Crystal  Space group  Theory  Remark  Result
Al$_5$CoNbTi  P4/mmm, No. 123  r²SCAN+rVV10  -  unit cell volume 119.0 Å³; number of formula units Z 1
AlGa  P$\bar{3}$m1, No. 164  PBE  -  unit cell volume 106.2 Å³; number of formula units Z 3; volume per atom 17.70 Å³
Ga$_2$ICl$_7$  C2, No. 5  r²SCAN+D4  -  unit cell volume 684.6 Å³; number of atoms in the cell 20
HfTaSi  P4/nmm  SCAN+rVV10  -  unit cell volume (Z = 2) 104.1 Å³; volume per atom 17.35 Å³
zircon-type lutetium vanadate  I4$_1$/amd, No. 141  r2SCAN  -  unit cell volume (Z = 4) 305.9 Å³
In2O  Pn-3m  r2SCAN  -  unit cell volume 126.9 Å³; number of formula units Z 2; volume per atom 21.15 Å³
PbGaIO$_6$  P312, No. 149  B3LYP  -  unit cell volume 129.3 Å³; number of formula units Z 1
C  Fd-3m  LDA  -  unit cell volume 44.30 Å³; number of atoms in the cell 8
HfSSe  P3m1  PBE+D3(BJ)  doubtful  unit cell volume (3 atoms) 68.90 Å³
Cs2TaS3  C2/m  r²SCAN+rVV10  -  unit cell volume 744.5 Å³; number of formula units Z 4; volume per atom 31.02 Å³
VMoCo$_2$P$_4$  P$\bar{6}$m2, No. 187  PBEsol  -  unit cell volume 100.3 Å³; number of atoms in the cell 8; volume per atom 12.53 Å³
caesium platinide  P$\bar{3}$m1, No. 164  r2SCAN  -  unit cell volume 137.9 Å³; number of atoms in the cell 3; volume per atom 45.97 Å³
Mn$_2$SrCl$_6$  P$\bar{3}$1m, No. 162  PBEsol  -  unit cell volume (9 atoms) 223.8 Å³
Cu2BrCl  P-4m2  PET-OMAD-S (machine-learned potential)  -  unit cell volume 80.30 Å³; number of formula units Z 1
Zn$_5$RuSc  P4/mmm, No. 123  PET-OMat-S (machine-learned potential)  -  unit cell volume (Z = 1) 120.8 Å³
ZnCdSeTe  Pmm2, No. 25  PBE+D3(BJ)  -  unit cell volume 114.3 Å³; number of formula units Z 1; volume per atom 28.58 Å³
Al$_5$P$_2$Sb$_3$  I$\bar{4}$m2, No. 119  r2SCAN  -  unit cell volume 511.6 Å³; number of formula units Z 2; volume per atom 25.58 Å³
HfWCN  P4/mmm, No. 123  MS2  -  unit cell volume 43.92 Å³; number of atoms in the cell 4
Ti$_3$Ta$_4$HfSi$_4$  Amm2, No. 38  BEEF-vdW  -  unit cell volume (24 atoms) 388.6 Å³
nickel(II) tungstate  P2/c, No. 13  r²SCAN+rVV10  not the ground state  unit cell volume (12 atoms) 125.9 Å³
SnCaAs$_2$  I$\bar{4}$2d, No. 122  HSEsol  -  unit cell volume 459.2 Å³; number of formula units Z 4; volume per atom 28.70 Å³
Ti$_2$ScKO$_6$  R$\bar{3}$, No. 148  PBE0  -  unit cell volume (hexagonal axes) 458.7 Å³; number of atoms in the cell 30
chalcopyrite lithium aluminum ditelluride  -  r²SCAN+rVV10  -  unit cell volume (Z = 4) 474.6 Å³
MgNi3Si2  Imma  r2SCAN  -  unit cell volume 308.9 Å³; number of atoms in the cell 24
Cr$_2$NiTe$_2$  Ibam, No. 72  r²SCAN+rVV10  -  unit cell volume 410.6 Å³; number of atoms in the cell 20
BiRbCs$_2$F$_6$  Fm$\bar{3}$m, No. 225  PBE  -  unit cell volume 992.5 Å³; number of atoms in the cell 40
Ta2Zn3Al14Ge  R-3m  PBEsol  -  unit cell volume (hexagonal axes, 120 atoms) 1906 Å³
PdScLa  Amm2, No. 38  r2SCAN  -  unit cell volume 450.9 Å³; number of formula units Z 6
Co$_5$O$_8$  Cmc2$_1$, No. 36  r²SCAN+U  -  unit cell volume (Z = 4) 483.6 Å³
GaTcSi  I4/mmm, No. 139  r2SCAN  -  unit cell volume 179.3 Å³; number of atoms in the cell 12
SnSi$_7$  I$\bar{4}$2m, No. 121  r2SCAN  -  unit cell volume 346.2 Å³; number of formula units Z 2
K$_4$ClF$_3$  Pm$\bar{3}$m, No. 221  PBE  -  unit cell volume (Z = 1) 191.6 Å³